According to PBEsol, Ca1 Fe1 Ge2 Ir1 (F222) (remark: doubtful: it relaxed to a cell whose proportions differ from the given one's by over 8%) has a theoretical bandgap energy of 0.00 eV.
At the r²SCAN level, Ni2Si (Pnma) (at 600 K) (remark: metallic, and in good metals electrons carry most of the heat; by r2SCAN, their part is 40 W/(m K) at 300 K; the lattice part leaves out scattering by electrons, so may be too high) shows a lattice thermal conductivity along the a axis of 1.9 W/m-K, a lattice thermal conductivity along the b axis of 2.8 W/m-K and a lattice thermal conductivity along the c axis of 2.3 W/m-K.
At the r²SCAN+rVV10 level, aluminum hafnium titanium oxide glass (Hf/(Al+Hf+Ti) = 0.33, Ti/(Al+Hf+Ti) = 0.19) (remark: a learned potential made the glass) shows a phonon heat capacity Cv(500 K) in the harmonic approximation of 0.545 kJ/(kg K) and a phonon heat capacity Cv(600 K) in the harmonic approximation of 0.569 kJ/(kg K).
According to r²SCAN+rVV10, Cu1 O2 V1 (R-3m) has a B0 of 171 GPa.